Simulation summary

Compound	Space group	Case	Functional	Remark	Result
Ca₄SbAsO	No. 107	-	r²SCAN	-	highest phonon frequency 450 cm-1; highest longitudinal phonon frequency at gamma 422 cm-1; mean phonon frequency 184 cm-1; Debye temperature of the mean phonon frequency 352 K; widest phonon gap 12 cm-1; zero point energy 34.1 meV/atom
CoTiSe	No. 160	-	r2SCAN, from the Fermi surface	-	mean plasma frequency 1.09 eV
titanium pyrophosphate	No. 14	-	r²SCAN	-	mean Bader charge (Ti) 2.50 e; mean Bader charge (P) 3.91 e; mean Bader charge (O) -1.47 e
NaTl₂HoI₆	No. 146	-	r2SCAN+rVV10	4f levels left out	energy above hull 27 meV/atom; density 5.47 g/cm³; formation energy with spin-orbit coupling -1.159 eV/atom
HfPdCuAl	No. 187	-	r²SCAN	-	nearest neighbours (Cu–Al) 2.51 Å; nearest neighbours (Pd–Al) 2.58 Å; nearest neighbours (Hf–Pd) 2.73 Å
BiAlO₃	No. 14	-	r²SCAN	-	bulk modulus 52 GPa
C₁₆H₁₆CdO₁₀S	No. 5	-	r2SCAN+rVV10	-	energy above hull 216 meV/atom; cohesive energy 4.90 eV/atom; density 2.03 g/cm³
LaBi7Ti6O24	P1	-	r2SCAN with independent particles and HSE06's gap, where absorption reaches 1 per μm	by direct transitions alone, 0.46 eV above the indirect gap	photon energy at which absorption reaches 1 per μm 4.29 eV
Sc₃HfAl₈	No. 8	neutral Al monovacancy (site 4 of 4), 36-atom cell, from the pure elements	vdW-DF-cx	doubtful: it includes the strain energy of another functional's geometry	formation energy 2.02 eV
Ti₃Sn	No. 59	+2% uniaxial strain along [001]	vdW-DF2	-	density of states within about 0.2 eV of the Fermi level 1.165 states/eV per atom
cubic potassium hexafluorosilicate	No. 225	-	r²SCAN	-	highest polar longitudinal frequency 807 cm-1
InSnBr3	R-3	-	r2SCAN+rVV10 shifted to the HSE06 gap	-	refractive index at 589 nm (across c) 2.43; refractive index at 589 nm (along c) 2.53
HfZrPdAu	P4mm	-	r²SCAN	-	resistivity times mean free path along worst axis 16.3 ×10⁻¹⁶ Ω m²
Ca2MgSi2O7	P21/c	-	r²SCAN	-	elastic constant (C11) 101 GPa; elastic constant (C12) 12.4 GPa; elastic constant (C13) 66.7 GPa; elastic constant (C22) 132 GPa; elastic constant (C23) 49.0 GPa; elastic constant (C33) 180 GPa